Simulation summary

- beta-potassium hexafluoroaluminate: r2SCAN shifted to the HSE06 gap photon energy at which the direct absorption coefficient reaches 1 μm⁻¹ 9.37 eV, calculated absorption onset energy minus bandgap 0.45 eV, photon energy at which the direct absorption coefficient reaches 10 μm⁻¹ 9.93 eV, linear absorption coefficient (direct transitions, 589 nm) 0.00 per μm, photovoltaic efficiency limit of a 0.5 μm film from direct optical transitions 0.0 %
- Li$_{3}$Sc$_{2}$AlS$_{6}$ (space group No. 12): r2SCAN shifted to the HSE06 gap photon energy at which the direct absorption coefficient reaches 1 μm⁻¹ 3.38 eV, calculated absorption onset energy minus bandgap 0.74 eV, photon energy at which the direct absorption coefficient reaches 10 μm⁻¹ 3.56 eV, linear absorption coefficient (direct transitions, 589 nm) 0.00 per μm, photovoltaic efficiency limit of a 0.5 μm film from direct optical transitions 1.5 %
- lead sesquioxide (space group No. 148): r2SCAN shifted to the HSE06 gap photon energy at which the direct absorption coefficient reaches 1 μm⁻¹ 3.07 eV, calculated absorption onset energy minus bandgap 0.42 eV, photon energy at which the direct absorption coefficient reaches 10 μm⁻¹ 3.08 eV, linear absorption coefficient (direct transitions, 589 nm) 0.00 per μm, photovoltaic efficiency limit of a 0.5 μm film from direct optical transitions 3.2 %
- NaFeZr$_{2}$F$_{11}$ (space group No. 12): r2SCAN+U shifted to the HSE06 gap photon energy at which the direct absorption coefficient reaches 1 μm⁻¹ 4.93 eV, calculated absorption onset energy minus bandgap 1.13 eV, photon energy at which the direct absorption coefficient reaches 10 μm⁻¹ 8.11 eV, linear absorption coefficient (direct transitions, 589 nm) 0.00 per μm, photovoltaic efficiency limit of a 0.5 μm film from direct optical transitions 0.0 %
- Li$_{4}$MnTaO$_{6}$ (space group No. 5): r2SCAN+U shifted to the HSE06 gap photon energy at which the direct absorption coefficient reaches 1 μm⁻¹ 2.89 eV, calculated absorption onset energy minus bandgap 0.26 eV, photon energy at which the direct absorption coefficient reaches 10 μm⁻¹ 4.68 eV, linear absorption coefficient (direct transitions, 589 nm) 0.00 per μm, photovoltaic efficiency limit of a 0.5 μm film from direct optical transitions 3.5 %
- Cs$_{2}$TcF$_{7}$ (space group No. 15): r2SCAN shifted to the HSE06 gap photon energy at which the direct absorption coefficient reaches 1 μm⁻¹ 6.10 eV, calculated absorption onset energy minus bandgap 2.21 eV, photon energy at which the direct absorption coefficient reaches 10 μm⁻¹ 6.50 eV, linear absorption coefficient (direct transitions, 589 nm) 0.00 per μm, photovoltaic efficiency limit of a 0.5 μm film from direct optical transitions 0.0 %
- Li3BiS3 (space group R-3): r2SCAN shifted to the HSE06 gap photon energy at which the direct absorption coefficient reaches 1 μm⁻¹ 3.28 eV, calculated absorption onset energy minus bandgap 0.12 eV, photon energy at which the direct absorption coefficient reaches 10 μm⁻¹ 3.49 eV, linear absorption coefficient (direct transitions, 589 nm) 0.00 per μm, photovoltaic efficiency limit of a 0.5 μm film from direct optical transitions 2.4 %
- ZnB3O4(OH)3 (space group P21/c): r2SCAN shifted to the HSE06 gap photon energy at which the direct absorption coefficient reaches 1 μm⁻¹ 7.47 eV, calculated absorption onset energy minus bandgap 0.56 eV, photon energy at which the direct absorption coefficient reaches 10 μm⁻¹ 8.37 eV, linear absorption coefficient (direct transitions, 589 nm) 0.00 per μm, photovoltaic efficiency limit of a 0.5 μm film from direct optical transitions 0.0 %
- YAs$_{2}$O$_{4}$Cl (space group No. 90): r2SCAN shifted to the HSE06 gap photon energy at which the direct absorption coefficient reaches 1 μm⁻¹ 4.37 eV, calculated absorption onset energy minus bandgap 0.07 eV, photon energy at which the direct absorption coefficient reaches 10 μm⁻¹ 4.63 eV, linear absorption coefficient (direct transitions, 589 nm) 0.00 per μm, photovoltaic efficiency limit of a 0.5 μm film from direct optical transitions 0.0 %
- C$_{16}$H$_{10}$N$_{4}$O$_{8}$Zn$_{2}$ (space group No. 14): r2SCAN+rVV10 shifted to the HSE06 gap photon energy at which the direct absorption coefficient reaches 1 μm⁻¹ 3.41 eV, calculated absorption onset energy minus bandgap 0.22 eV, photon energy at which the direct absorption coefficient reaches 10 μm⁻¹ 3.71 eV, linear absorption coefficient (direct transitions, 589 nm) 0.00 per μm, photovoltaic efficiency limit of a 0.5 μm film from direct optical transitions 1.9 %
- Ba5Ga6O14 (space group Cmc21): r2SCAN shifted to the HSE06 gap photon energy at which the direct absorption coefficient reaches 1 μm⁻¹ 4.76 eV, calculated absorption onset energy minus bandgap 0.19 eV, photon energy at which the direct absorption coefficient reaches 10 μm⁻¹ 5.72 eV, linear absorption coefficient (direct transitions, 589 nm) 0.00 per μm, photovoltaic efficiency limit of a 0.5 μm film from direct optical transitions 0.0 %
- columbite-type zinc metavanadate: r2SCAN shifted to the HSE06 gap photon energy at which the direct absorption coefficient reaches 1 μm⁻¹ 3.54 eV, calculated absorption onset energy minus bandgap 0.03 eV, photon energy at which the direct absorption coefficient reaches 10 μm⁻¹ 3.64 eV, linear absorption coefficient (direct transitions, 589 nm) 0.00 per μm, photovoltaic efficiency limit of a 0.5 μm film from direct optical transitions 1.1 %